crystal & symmetry & method & result \\
\hline
C₄H₆B₁₂Cs₂I₁₂N₂ & C2/m & r2SCAN+rVV10 & size of the N NMR quadrupolar coupling CQ 3.60 MHz; maximum nitrogen nuclear quadrupole resonance (NQR) frequency 2.70 MHz \\
CaMg₄Ge₂ & P4₂/mnm & DFT-r2SCAN & size of the Mg NMR quadrupolar coupling CQ 3.37 MHz; maximum magnesium nuclear quadrupole resonance (NQR) frequency 0.904 MHz; EFG tensor eigenvalue Vzz for Ge -4.52 ×10²¹ V/m²; EFG asymmetry parameter η at the Ge site 0.83; size of the Ge NMR quadrupolar coupling CQ 21.4 MHz; maximum germanium nuclear quadrupole resonance (NQR) frequency 3.37 MHz \\
ScZrGe₄ & Amm2 & DFT-r2SCAN & size of the Zr NMR quadrupolar coupling CQ 7.74 MHz; maximum zirconium nuclear quadrupole resonance (NQR) frequency 2.32 MHz \\
K3ZnMn2F9 & P-3m1 & r2SCAN+U & size of the Mn NMR quadrupolar coupling CQ 0.693 MHz; maximum manganese nuclear quadrupole resonance (NQR) frequency 0.208 MHz \\
Sr₂MgHfS₅ & Cmc2₁ & DFT-r2SCAN & size of the Hf NMR quadrupolar coupling CQ 1240 MHz; maximum hafnium nuclear quadrupole resonance (NQR) frequency 254 MHz \\
CuVS₃ & Pnma & DFT-r2SCAN & size of the V NMR quadrupolar coupling CQ 5.75 MHz; maximum vanadium nuclear quadrupole resonance (NQR) frequency 1.23 MHz \\
BaCa4Co2N4 & P4/ncc & DFT-r2SCAN & size of the Ca NMR quadrupolar coupling CQ 3.43 MHz; maximum calcium nuclear quadrupole resonance (NQR) frequency 0.695 MHz; EFG tensor eigenvalue Vzz for Co -4.13 ×10²¹ V/m²; EFG asymmetry parameter η at the Co site 0.61; size of the Co NMR quadrupolar coupling CQ 42.0 MHz; maximum cobalt nuclear quadrupole resonance (NQR) frequency 8.65 MHz \\
Sc₂HfAu₃ & Cmmm & DFT-r2SCAN & size of the Hf NMR quadrupolar coupling CQ 441 MHz; maximum hafnium nuclear quadrupole resonance (NQR) frequency 93.1 MHz \\
FeZrSbO₆ & P312 & r2SCAN+U & size of the O NMR quadrupolar coupling CQ 4.49 MHz; maximum oxygen nuclear quadrupole resonance (NQR) frequency 1.20 MHz \\
BaCa6Mg2 & P4/mmm & DFT-r2SCAN & size of the Mg NMR quadrupolar coupling CQ 3.36 MHz; maximum magnesium nuclear quadrupole resonance (NQR) frequency 1.01 MHz \\
Sr₂Ga₂Al₃ & C2/m & DFT-r2SCAN & size of the Ga NMR quadrupolar coupling CQ 34.1 MHz; maximum gallium nuclear quadrupole resonance (NQR) frequency 17.1 MHz \\
NaYbAs₂O₇ & C2 & DFT-r2SCAN & size of the As NMR quadrupolar coupling CQ 98.4 MHz; maximum arsenic nuclear quadrupole resonance (NQR) frequency 49.3 MHz \\